Computed values

At the r²SCAN level, YAg6Al4 (P-6m2) shows a N(EF) of 0.34 per eV per atom.
According to r²SCAN, Na5PS4Cl2 (Amm2) has a valence-band separation Ev1 − Ev2 of 0.19 eV.